Computed values

compound  symmetry  functional  cell volume [Å³]  number of atoms in the cell
BaNiSi2  Cmcm  DFT (r2SCAN)  326.7  16